According to r²SCAN, a F–Mg defect pair (F_O–Mg_Al) in alpha-aluminum oxide has an E(d = 3.22 Å) − E(nearest pair) for q = 0 (lowest found) of 0.37 eV, an E(d = 3.43 Å) − E(nearest pair) for q = 0 (lowest found) of 0.40 eV, an E(d = 3.56 Å) − E(nearest pair) for q = 0 (lowest found) of 0.41 eV, an E(d = 3.86 Å) − E(nearest pair) for q = 0 (lowest found) of 0.33 eV, an E(d = 4.16 Å) − E(nearest pair) for q = 0 (lowest found) of 0.27 eV and an E(d = 4.33 Å) − E(nearest pair) for q = 0 (lowest found) of 0.37 eV.
According to HSE, Mg on Al's site in Al4SnSe7 (Pc) (site 2a at 0.5 0.07 0.0) has a transition level ε(+1/0) measured from the VBM of 0.54 eV, a donor ionization energy (+1/0) of 2.67 eV, an acceptor ionization energy (0/−1) of 0.61 eV and a transition level ε(0/−1) measured down from the CBM of 2.60 eV.